Simulation summary

Mg4TeSe3 (space group Pmn21), temperature: 300 by Boltzmann equation in r2SCAN+rVV10 → lattice thermal conductivity (κxx + κyy + κzz)/3 at room temperature (r2SCAN, BTE) 9.08 W/(m·K), lowest directional κL at room temperature (r2SCAN, phonon BTE) 8.31 W/(m·K), highest-to-lowest directional ratio of lattice thermal conductivity κl at room temperature obtained by solving the BTE with r2SCAN force constants 1.24, average phonon linewidth-to-frequency ratio at room temperature from the Boltzmann transport equation with r2SCAN 0.79 %, ratio of coherence conductivity κc to total lattice thermal conductivity κL at room temperature (BTE with the r2SCAN functional) 1.26 %